DFT results

At the r²SCAN+rVV10 level, LaY3Bi4 (space group Cmmm) shows a mean Bader effective charge QB of La of 1.53 e, a mean Bader effective charge QB of Y of 1.71 e and a mean Bader effective charge QB of Bi of -1.66 e.
According to r²SCAN+rVV10, Na2MoBr6 (space group R-3, no. 148) (-3% [11-20] uniaxial strain) has a lowest optical phonon frequency at Γ (imaginary shown as negative) of 30.81 cm⁻¹.
At the r²SCAN+rVV10 level, Sr4Bi2N (space group Cmmm, no. 65) shows a N NQCC (absolute value) of 0.686 MHz and a position of the highest-frequency peak in the nitrogen NQR spectrum of 0.585 MHz.
According to r²SCAN+rVV10 shifted to the HSE06 gap, C20H12CuN2O4 (space group C2/c, no. 15) has a n(589 nm) at 38° from the a axis of 1.68, an index of refraction along b at a wavelength of 589 nm of 1.89 and a n(589 nm) at 39° from c of 2.10.